La2Zn2Al (C2/m) was studied in DFT (r2SCAN), where its ⟨V_Bader⟩(La) equals 26.4 Å3, its ⟨V_Bader⟩(Zn) equals 25.1 Å3 and its ⟨V_Bader⟩(Al) equals 21.1 Å3. Within DFT (r2SCAN), Sc2PdCuGa4 (Amm2) is found to have a ⟨V_Bader⟩(Sc) of 11.6 Å3, a ⟨V_Bader⟩(Pd) of 20.8 Å3, a ⟨V_Bader⟩(Cu) of 16.3 Å3 and a ⟨V_Bader⟩(Ga) of 17.5 Å3. Within DFT (r2SCAN), ordered ZrSb0.25As0.25P0.5 (#187) is found to have a ⟨V_Bader⟩(Zr) of 14.4 Å3, a ⟨V_Bader⟩(Sb) of 31.2 Å3, a ⟨V_Bader⟩(As) of 26.8 Å3 and a ⟨V_Bader⟩(P) of 23.8 Å3. Tl7Sb2 (#229) was studied in r2SCAN+rVV10, where its ⟨V_Bader⟩(Tl) equals 28.7 Å3 and its ⟨V_Bader⟩(Sb) equals 33.3 Å3.